{"compound": "Na2CuO2", "space_group": "Cmc21", "method": "r2SCAN+U", "computed smallest direct band-gap energy Eg,dir [eV]": 1.98}
{"compound": "Cs₄Sn₂Te₇", "space_group": "No. 15", "method": "DFT-HSE06", "computed smallest direct band-gap energy Eg,dir [eV]": 1.94}
{"compound": "Co₂ZnIn", "space_group": "No. 47", "method": "DFT-r2SCAN", "principal component of the electric field gradient at the cobalt site [×10²¹ V/m²]": -2.21, "η of the EFG at Co": 0.04, "magnitude of the Co quadrupole coupling constant [MHz]": 22.5, "highest Co NQR frequency [MHz]": 4.81, "principal component of the electric field gradient at the zinc site [×10²¹ V/m²]": -2.27, "η of the EFG at Zn": 0.66}
{"compound": "NbCuZn11", "space_group": "C2/m", "method": "DFT-r2SCAN", "mean Bader basin volume V_Bader of Nb [Å³]": 17.8, "mean Bader basin volume V_Bader of Cu [Å³]": 12.8, "mean Bader basin volume V_Bader of Zn [Å³]": 13.8}
{"compound": "ordered Mg₀.₂₅Zn₀.₇₅Se", "space_group": "No. 215", "system": "Li on the Mg site (Li_Mg), at the defect's most favorable μ limit", "method": "r2SCAN with HSE06 band edges", "remark": "further charges may be stable", "formation energy at the VBM for charge state +1 [eV]": 0.99, "formation energy at the VBM for charge state 0 [eV]": 0.94, "formation energy at the VBM for charge state -1 [eV]": 1.37}
{"compound": "ordered Ti₂BiSb₂.₅As₀.₅", "space_group": "No. 38", "system": "+1.2% (010) biaxial strain", "method": "DFT-PBEsol", "remark": "without LO-TO splitting", "maximum zone-center phonon frequency (no LO-TO splitting) [cm^-1]": 270}
{"compound": "C₄H₄N₂NiO₁₀V₄", "space_group": "No. 63", "method": "DFT-HSE06", "computed smallest direct band-gap energy Eg,dir [eV]": 1.66}
{"compound": "FeTi2O2(PO4)2", "space_group": "P21/c", "method": "r2SCAN+U", "ratio of bulk modulus to shear modulus": 2.12, "longitudinal sound velocity [km s⁻¹]": 6.76, "shear wave velocity [km s⁻¹]": 3.64, "average sound speed v_avg [km s⁻¹]": 4.06, "ΘD [K]": 533, "minimum lattice thermal conductivity κ_min [W/m-K]": 1.5}
{"compound": "LiSb₂F₇", "space_group": "No. 62", "method": "DFT-HSE06", "computed smallest direct band-gap energy Eg,dir [eV]": 5.98, "computed band-gap energy (incl. SOC) [eV]": 5.88, "computed SOC-corrected minimum direct gap [eV]": 5.93}
{"compound": "K₂SmTmTe₄", "space_group": "No. 10", "method": "r2SCAN+rVV10 shifted to the HSE06 gap", "zero-frequency electronic refractive index": 2.51, "optical dielectric constant": 6.29, "589 nm refractive index": 2.82, "Δn(λ → ∞)": 0.181, "optical anisotropy Δn (589 nm)": 0.335, "direct-transition absorption onset at α = 1 × 10⁴ cm⁻¹ [eV]": 2.74}
{"compound": "C2ClNO", "space_group": "P-1", "method": "HSE06+D3", "computed electronic band gap [eV]": 5.14}
{"compound": "NbCo", "space_group": "No. 63", "method": "DFT-r2SCAN", "bare intraband plasma frequency ħω_p [eV]": 2.38, "smallest eigenvalue of the unscreened plasma frequency tensor [eV]": 2.07, "lowest bulk plasmon energy [eV]": 17.82, "solar absorptance αs (opaque) [%]": 40, "daylight transmittance of a 10 nm film [%]": 14, "hyperbolic window width [eV]": 0.00}
{"compound": "CsKYb2P2", "space_group": "P4mm", "method": "r2SCAN+rVV10", "ΔHf [eV atom⁻¹]": -0.96}
{"compound": "Ti₆CoCu", "space_group": "No. 139", "method": "DFT-r2SCAN", "elastic stiffness C11 [GPa]": 196, "elastic stiffness C12 [GPa]": 92.3, "elastic stiffness C13 [GPa]": 107, "elastic stiffness C33 [GPa]": 153, "elastic stiffness C44 [GPa]": 84.5, "elastic stiffness C66 [GPa]": 73.6}
{"compound": "MgF₂(110) (P4₂/mnm)/InGaO₃(0001) (P6₃/mmc) interface", "method": "r2SCAN+rVV10 with HSE06 band edges", "valence band offset (MgF₂ relative to InGaO₃) [eV]": -2.16, "conduction band offset (MgF₂ relative to InGaO₃) [eV]": 4.18}
{"compound": "CoPd7", "space_group": "I4/mmm", "method": "r2SCAN+DMFT at 600 K with a fixed double counting", "relative DMFT spectral weight of the magnetic ions at the poorer gap edge (taken as 0 for no gap or a gap set by a wide band) [%]": 0.00}